Sc4Ga3N7 (No. 160) by DFT-PBEsol → volume of the unit cell (hexagonal axes) 436.8 Å³, number of atoms in the cell 42, volume per atom 10.40 Å³
Sn (Pm-3m) by DFT-r2SCAN → volume of the conventional unit cell 28.59 Å³, number of atoms in the cell 1
Cd2SrS3 (Immm) by r2SCAN+rVV10 → volume of the unit cell 267.9 Å³, number of formula units Z 2
RbNaH2O2 (No. 6) by DFT-PBEsol → unit cell volume 94.16 Å³, number of formula units Z 1
VCr2 (No. 227) by HISS → unit cell volume (Z = 8) 284.8 Å³, volume per atom 11.87 Å³
Na2SbNbO6 (No. 148) by vdW-DF-C09 → cell volume V (hexagonal axes) 358.0 Å³, number of atoms in the cell 30
BaSrMgTeO6 (No. 8) by DFT-PBEsol → unit cell volume 257.5 Å³, number of formula units Z 2
Mg5Zn2Sn (I4/mcm) by DFT-r2SCAN → conventional cell volume (Z = 4) 668.5 Å³
Ga2BP3 (No. 36) by DFT-r2SCAN → unit cell volume 406.8 Å³, number of atoms in the cell 24, volume per atom 16.95 Å³
Y2P (No. 129) by PET-MAD-S 1.6 (machine-learned potential) → conventional cell volume (6 atoms) 142.4 Å³, volume per atom 23.74 Å³
CuInNiSn2 (No. 156) by MACE-MPA-0 (machine-learned potential) → conventional cell volume 99.29 Å³, number of formula units Z 1
CrFePt6 (No. 123) by rMS-RPBEl → unit cell volume 115.9 Å³, number of formula units Z 1